Simulation summary

[HSE06 with independent particles, at long wavelengths] monoclinic Li₃SmI₆ in C2/m, wavelength: 193: zero-frequency refractive index n(0) from HSE06 bands in the IPA = 2.04, HSE06 independent-particle birefringence in the long-wavelength limit = 0.019